First-principles data

## MgZn₂O₃ (I4/mmm), under 3 GPa pressure
DFT-PBEsol results
lowest optical phonon frequency at Γ (imaginary shown as negative): 125.6 cm^-1
lattice thermal conductivity (κxx + κyy + κzz)/3 at 300 K: 15.09 W/mK
300 K lattice thermal conductivity (LTC) transverse to the c axis: 16.38 W/mK
Tr(κL)/3 at 300 K with zero isotopic mass variance: 15.33 W/mK

## ZrV₄W (F4̄3m)
PET-OMat-S (machine-learned potential) results
lowest optical phonon frequency at Γ (imaginary shown as negative): 142.6 cm^-1